HfO [P-62m] by PET-OMAD, Reuss's bound at 300 K (on a structure that the potential relaxed and DFT didn't) -> K_R (300 K, MLIP) 242 GPa
LaMgRh2 [Fm-3m] by a learned potential, Reuss's bound at 300 K, on a structure that the potential relaxed and DFT didn't -> K_R (300 K, MLIP) 99.5 GPa
BaPt4Sn12 [Im-3] by a learned potential, Reuss's bound at 300 K, on a structure that the potential relaxed and DFT didn't -> K_R (300 K, MLIP) 85.7 GPa
Ho2TcIn [Fm-3m] by a learned potential, Reuss's bound at 300 K, on a structure that the potential relaxed and DFT didn't -> K_R (300 K, MLIP) 89.4 GPa
Ni3MnO4 [Cmmm] by a learned potential, Reuss's bound at 300 K, on a structure that the potential relaxed and DFT didn't -> K_R (300 K, MLIP) 191.7 GPa
NdBO3 [Pnma] by a learned potential, Reuss's bound at 300 K, on a structure that the potential relaxed and DFT didn't -> K_R (300 K, MLIP) 115.3 GPa
Ni11P5 [P1] by PET-OMAD, Reuss's bound at 300 K (on a structure that the potential relaxed and DFT didn't) -> K_R (300 K, MLIP) 179 GPa
Dy2NiAs2 [R-3m] by PET-OMat, Reuss's bound at 300 K (on a structure that the potential relaxed and DFT didn't) -> K_R (300 K, MLIP) 89 GPa
YbCuAs [P63/mmc] by PET-OMat, Reuss's bound at 300 K (on a structure that the potential relaxed and DFT didn't) -> K_R (300 K, MLIP) 88 GPa
MgPd6HgB [F-43m] by a learned potential, Reuss's bound at 300 K, on a structure that the potential relaxed and DFT didn't -> K_R (300 K, MLIP) 157.6 GPa